{"compound": "Ca4P2O (001) [I4/mmm]/PbCl2 (100) [Pnma]", "method": "r²SCAN+rVV10", "interface dipole potential [eV]": -0.84}